Simulation summary

compound  space group  theory  unit cell volume (10 atoms) [Å³]
AuBaLiSb2  P4/nmm  r2SCAN meta-GGA  270.3